Crystal	Space group	Case	Functional	Remark	Midgap formation energy [eV]
BeCdSn2As4	I-4	vacancy on the Be sublattice (VBe), under the most favorable growth conditions for the defect	r²SCAN+rVV10 with HSE06 band edges	further charges may be stable	1.07
α-germanium telluride	R3m	As at the Te position (AsTe), under the most favorable growth conditions for the defect	r²SCAN+rVV10 with HSE06 band edges	-	0.11
BaMgAsF	P4/nmm	Li at the Mg position (LiMg), under the most favorable growth conditions for the defect	r²SCAN with HSE06 band edges	-	0.02
CuAl3P2Se2	P-4m2	vacancy on the P sublattice (VP), under the most favorable growth conditions for the defect	r²SCAN with HSE06 band edges	further charges may be stable	4.14
ordered Sc0.25Ga0.75N	Cm	interstitial N (N_{i}), under the most favorable growth conditions for the defect	r²SCAN with HSE06 band edges	-	4.14
YAg2GaS4	P1	Si at the Ga position (SiGa), 1a (0.97, 0.58, 0.57), allowed μi giving the lowest defect ΔHf	r²SCAN with HSE06 band edges	-	0.38
Li2Mg2(SO4)3	Pbcn	Li antisite on the Mg site (LiMg), under the most favorable growth conditions for the defect	r²SCAN with HSE06 band edges	further charges may be stable	-0.85
Cu2CdSnTe3S	Cm	Co at the Sn position (CoSn), under the most favorable growth conditions for the defect	r²SCAN+rVV10 with HSE06 band edges	further charges may be stable	1.08
Cd3Te2Se	Cc	Li at the Cd position (LiCd), 4a (0, 0.08, 0), allowed μi giving the lowest defect ΔHf	r²SCAN+rVV10 with HSE06 band edges	-	0.37
BaPdS2	Cmcm	vacancy on the Pd sublattice (VPd), under the most favorable growth conditions for the defect	r²SCAN+rVV10 with HSE06 band edges	further charges may be stable	1.07
SnTe (tin(II) telluride)	Pnma	O at the Te position (OTe), under the most favorable growth conditions for the defect	r²SCAN+rVV10 with HSE06 band edges	-	1.10
10H-zinc sulphide	-	Al at the Zn position (AlZn), 2a (0, 0, 0.2), allowed μi giving the lowest defect ΔHf	r²SCAN with HSE06 band edges	-	-0.35